Simulation summary

Crystal; Symmetry; Method; Result
Pb8SnSiGe2; #139; DFT-PBE; "unit cell volume 770.2 Å³; number of atoms in the cell 24; volume per atom 32.09 Å³"
BaAg2SnS4; #23; HSEsol; "unit cell volume 390.6 Å³; number of atoms in the cell 16"